DFT results

LiCu<sub>2</sub>Si [Fm-3m]; r²SCAN; minimum plasma energy over polarizations 7.76 eV; solar absorptivity of a planar surface 30 %; −ε<sub>1</sub>/ε<sub>2</sub> at 532 nm 0.00; reflectivity R(λ = 532 nm) 18 %; visible light transmission (VLT) at 10 nm film thickness 71 %; polarization contrast in reflectance at 532 nm 0 points
Ba<sub>2</sub>IrO<sub>4</sub> [I4/mmm]; r²SCAN; minimum plasma energy over polarizations 0.26 eV; solar absorptivity of a planar surface 74 %; visible light transmission (VLT) at 200 nm film thickness 17 %
ZrCuSiP [P4/nmm], wavelength: 633, thickness: 10; r²SCAN; minimum plasma energy over polarizations 2.20 eV; reflectivity R(λ = 633 nm) 49 %; −ε<sub>1</sub>/ε<sub>2</sub> at 633 nm 0.00; lightness L* 75; a* (redness/greenness) -1; b* 3
Li2H [R-3m]; r²SCAN; minimum plasma energy over polarizations 4.02 eV; solar absorptivity of a planar surface 29 %; −ε<sub>1</sub>/ε<sub>2</sub> at 633 nm 7.01; reflectivity R(λ = 633 nm) 62 %; visible light transmission (VLT) at 10 nm film thickness 97 %
Sr<sub>2</sub>CaHg<sub>2</sub> [I4/mmm], wavelength: 633, thickness: 10; GGA-PBEsol; minimum plasma energy over polarizations 3.13 eV; ω<sub>p</sub>,mid/ω<sub>p</sub>,max (principal values) 1; reflectivity R(λ = 633 nm) 67 %; −ε<sub>1</sub>/ε<sub>2</sub> at 633 nm 1.12; lightness L* 81; a* (redness/greenness) 5
Ca<sub>2</sub>YO<sub>3</sub> [C2/m]; r²SCAN; minimum plasma energy over polarizations 4.52 eV; solar absorptivity of a planar surface 33 %; −ε<sub>1</sub>/ε<sub>2</sub> at 633 nm 2.64; reflectivity R(λ = 633 nm) 73 %; visible light transmission (VLT) at 10 nm film thickness 92 %; polarization contrast in reflectance at 633 nm 20 points
Li4Cu3AlP4 [P-43m]; r²SCAN; minimum plasma energy over polarizations 3.83 eV; solar absorptivity of a planar surface 52 %; −ε<sub>1</sub>/ε<sub>2</sub> at 633 nm 0.00; reflectivity R(λ = 633 nm) 4 %; visible light transmission (VLT) at 10 nm film thickness 90 %; polarization contrast in reflectance at 633 nm 0 points
SrYPt [Pnma]; r²SCAN; minimum plasma energy over polarizations 1.80 eV; solar absorptivity of a planar surface 48 %; −ε<sub>1</sub>/ε<sub>2</sub> at 633 nm 0.40; reflectivity R(λ = 633 nm) 57 %; visible light transmission (VLT) at 10 nm film thickness 44 %; polarization contrast in reflectance at 633 nm 7 points
In<sub>3</sub>TaF<sub>6</sub> [P-1], wavelength: 633, thickness: 10; r²SCAN; minimum plasma energy over polarizations 0.00 eV; ω<sub>p</sub>,mid/ω<sub>p</sub>,max (principal values) 0.67; width of the transparency window above the lowest plasmon 0.22 eV; reflectivity R(λ = 633 nm) 58 %; −ε<sub>1</sub>/ε<sub>2</sub> at 633 nm 0.34; lightness L* 82
Li<sub>4</sub>RhH<sub>4</sub> [I4/m], wavelength: 633, thickness: 10; GGA-PBEsol; minimum plasma energy over polarizations 3.63 eV; width of the transparency window above the lowest plasmon 0.00 eV; reflectivity R(λ = 633 nm) 26 %; −ε<sub>1</sub>/ε<sub>2</sub> at 633 nm 0.00; lightness L* 57; a* (redness/greenness) -2
TlCu2S2 [I4/mmm]; r²SCAN; minimum plasma energy over polarizations 1.93 eV; solar absorptivity of a planar surface 64 %; ω<sub>p</sub>,mid/ω<sub>p</sub>,max (principal values) 1
Cs<sub>2</sub>AgBr<sub>4</sub> [I4/mmm]; r²SCAN; minimum plasma energy over polarizations 0.37 eV; solar absorptivity of a planar surface 76 %; −ε<sub>1</sub>/ε<sub>2</sub> at 633 nm 0.00; reflectivity R(λ = 633 nm) 7 %; visible light transmission (VLT) at 10 nm film thickness 88 %
MgPtIn [F-43m], wavelength: 633, thickness: 10; GGA-PBEsol; minimum plasma energy over polarizations 7.10 eV; ω<sub>p</sub>,mid/ω<sub>p</sub>,max (principal values) 1; reflectivity R(λ = 633 nm) 82 %; −ε<sub>1</sub>/ε<sub>2</sub> at 633 nm 2.11; lightness L* 89; a* (redness/greenness) -2
MgPdPb [F-43m]; r²SCAN; minimum plasma energy over polarizations 7.05 eV; solar absorptivity of a planar surface 26 %; −ε<sub>1</sub>/ε<sub>2</sub> at 633 nm 2.98; reflectivity R(λ = 633 nm) 84 %; visible light transmission (VLT) at 10 nm film thickness 65 %; polarization contrast in reflectance at 633 nm 0 points
SrPt2B [P6222]; r²SCAN; minimum plasma energy over polarizations 2.21 eV
K<sub>2</sub>SbTe<sub>3</sub> [P4/nmm]; r2SCAN+rVV10; minimum plasma energy over polarizations 0.04 eV; solar absorptivity of a planar surface 32 %; −ε<sub>1</sub>/ε<sub>2</sub> at 633 nm 9.62; reflectivity R(λ = 633 nm) 68 %; visible light transmission (VLT) at 10 nm film thickness 76 %; polarization contrast in reflectance at 633 nm 83 points